CrVO4-type VPO₄, temperature: 300, mass of: V, mass: 109.0 by Boltzmann equation in r2SCAN, with V's mass set to 109 => mean fractional linewidth ⟨Γ/ω⟩ at room temperature from the phonon BTE (r2SCAN, one element assigned a different mass) 1.03 %, relative coherence contribution to the lattice thermal conductivity at room temperature (BTE, r2SCAN, one element's mass changed) 0.91 %, 4-phonon to total scattering rate ratio τ_4ph⁻¹/τ_tot⁻¹ for heat-carrying modes with one element's mass rescaled (phonon BTE, r2SCAN, 300 K) 3.2 %, mean free path above which phonons carry half of the heat at room temperature (Boltzmann transport equation, r²SCAN, altered mass for one element) 74.5 nm